r²SCAN run on VZn3 (Fmmm) finished: volume of the conventional unit cell (16 atoms) = 226.2 Å³
HSE run on In2CF2 (P-3m1) finished: volume of the conventional unit cell = 65.43 Å³, number of atoms in the cell = 5, volume per atom = 13.09 Å³
rigid-ion Morse (force field) run on MgZnO2 (P3m1) finished: volume of the conventional unit cell (4 atoms) = 47.37 Å³
optPBE-vdW run on Zn4InHg3Al4 (I4mm) finished: volume of the conventional unit cell (24 atoms) = 485.3 Å³
r2SCAN+rVV10 run on CsHg2Br5 (P21/m) finished: volume of the conventional unit cell (16 atoms) = 539.4 Å³, volume per atom = 33.71 Å³
PET-OMat-S (machine-learned potential) run on NiCu3 (Pmmm) finished: volume of the conventional unit cell = 45.89 Å³, number of atoms in the cell = 4
GGA-PBEsol run on Hg (P6/mmm) finished: volume of the conventional unit cell (3 atoms) = 72.81 Å³, volume per atom = 24.27 Å³
r²SCAN run on Sr4Ta6O19 (I23) finished: volume of the conventional unit cell = 843.9 Å³, number of formula units Z = 2
CHGNet 0.3.0 (machine-learned potential) run on Fe2P-type Pd2Si finished: volume of the conventional unit cell = 131.3 Å³, number of atoms in the cell = 9
HSE run on Sr2Ag2ZrSe4S (Cm) finished: volume of the conventional unit cell (20 atoms) = 498.7 Å³
rev-vdW-DF2 run on 1T-PtS2 finished: volume of the conventional unit cell (Z = 1) = 55.72 Å³
r²SCAN run on Pb2AlTaO6 (Fm-3m) finished: volume of the conventional unit cell = 483.2 Å³, number of atoms in the cell = 40, volume per atom = 12.08 Å³
r²SCAN run on ScGe (P21/m) finished: volume of the conventional unit cell = 76.23 Å³, number of atoms in the cell = 4
AM05 run on CsInS2 (R-3m) finished: volume of the conventional unit cell (hexagonal axes, 12 atoms) = 322.2 Å³
MACE-MPA-0 (machine-learned potential) run on HfZr2Se6 (P-3m1) (remark: doubtful: it relaxed to a cell whose proportions differ from the given one's by over 8%) finished: volume of the conventional unit cell (Z = 1) = 212.5 Å³, volume per atom = 23.61 Å³
revTPSS run on WFe2CoP2 (Pmn21) finished: volume of the conventional unit cell (Z = 2) = 134.5 Å³, volume per atom = 11.21 Å³
r2SCAN+rVV10 run on Li3Zr2TiRh3Sn2Ge (Imm2) finished: volume of the conventional unit cell = 374.2 Å³, number of formula units Z = 2, volume per atom = 15.59 Å³
PBE0 run on Na2SrMgBi2 (P-4m2) finished: volume of the conventional unit cell = 208.3 Å³, number of formula units Z = 1
HSE run on MgCdAlSi2N5 (P21) finished: volume of the conventional unit cell = 440.8 Å³, number of formula units Z = 4
r²SCAN run on BiReO4 (C2/c) finished: volume of the conventional unit cell (24 atoms) = 319.2 Å³
HSE run on NaInSe2 (I-42d) finished: volume of the conventional unit cell (16 atoms) = 493.0 Å³
MACE-MPA-0 (machine-learned potential) run on Hf2V2C3 (C2/m) finished: volume of the conventional unit cell = 170.7 Å³, number of atoms in the cell = 14, volume per atom = 12.19 Å³
PET-OMat-S (machine-learned potential) run on Ge5C3 (Cm) finished: volume of the conventional unit cell = 237.5 Å³, number of atoms in the cell = 16, volume per atom = 14.84 Å³
GGA-PBE run on NaIrS2 (P-3m1) finished: volume of the conventional unit cell (4 atoms) = 73.56 Å³